Calculated properties

- orthorhombic Al3 Ga3 Y2 (space group Pmmm), neutral aluminum antisite on the yttrium site, 32-atom cell, from the pure elements: PET-OMAD-S (machine-learned potential) defect formation energy 2.78 eV
- X$_1$-La$_2$SiO$_5$(010) on cubic ScPdSb(100): r²SCAN+rVV10 work of separation 0.99 J/m², shortest distance across 2.00 Å, interface dipole -1.32 eV
- monoclinic Br6 Co2 Rb1 Tl1 (space group C2/c): r²SCAN+U+rVV10 band centre from the valence band top (filled shells, Co 3d) -3.97 eV, electrons per atom (filled shells, Br 4p) 5.5, band centre from the valence band top (filled shells, Br 4p) -2.26 eV
- tetragonal Al1 Bi1 Hf2 Pd2 (space group I$\bar{4}$2d): HSE06 hybrid DFT computed least direct gap 0.55 eV, computed band gap with spin-orbit coupling 0.55 eV, computed least direct gap with spin-orbit coupling 0.55 eV
- norsethite BaMg(CO$_3$)$_2$ (space group R$\bar{3}$c): r2SCAN meta-GGA mean Bader basin volume (Ba) 23.9 Å³, mean Bader basin volume (Mg) 4.6 Å³, mean Bader basin volume (C) 3.3 Å³, mean Bader basin volume (O) 14.5 Å³
- Hg2Zn2Se3Te (space group P-4m2), Mg substituting for Zn, 1 in 8: r²SCANh computed widest gap near the Fermi level 0.679 eV, computed gap between filled and empty levels 0.679 eV
- monoclinic O5 Se1 U1 (space group P2$_1$/m), electrons in the conduction band: HSE06 + SOC (remark: The electrons are so heavy that they may hop rather than move in bands, which the calculation assumes) Seebeck coefficient at 600 K (doping 1e+18 per cm³) -838 μV/K, Seebeck coefficient at 600 K (doping 1e+19 per cm³) -640 μV/K, Seebeck coefficient at 600 K (doping 1e+20 per cm³) -441 μV/K, Seebeck coefficient at 600 K (doping 1e+21 per cm³) -242 μV/K
- Ra2AmReO6 (space group Fm-3m): r2SCAN meta-GGA mean Bader charge (Ra) 1.61 e, mean Bader charge (Am) 2.01 e, mean Bader charge (Re) 2.53 e, mean Bader charge (O) -1.29 e
- Sr2InNbO6 (space group P21/c), In on Sr's site: DD-RSH-CAM transition level above valence band (+1/-1) 4.29 eV, transition level below conduction band (+1/-1) 2.25 eV
- cubic Bi1 Ir1 S1 (space group P2$_1$3): r²SCAN + SOC (remark: The undoped crystal's own electrons and holes change the coefficient by 10 μV/K or more up to 10¹⁹ per cm³ at 900 K, and the second set's often at heavier doping and lower temperature too. Those values hang on the gap, and on giving electrons and holes the same relaxation time. r2SCAN usually makes a gap too narrow. HSE06 gives these bands a gap of 1.20 eV) undoped conductivity over relaxation time (600 K) 0.0069 ×10¹⁸ per Ω m s, undoped conductivity over relaxation time (900 K) 0.16 ×10¹⁸ per Ω m s
- face-centered cubic silver(111) on ferroelectric orthorhombic zirconia(210): r²SCAN+rVV10 shortest distance across 2.38 Å, interface dipole 0.47 eV
- P42/n Zr3Ge(110) on Pnma MoO3(100): r²SCAN+rVV10 (remark: this method failed a lab check: work of separation) work of separation 4.91 J/m²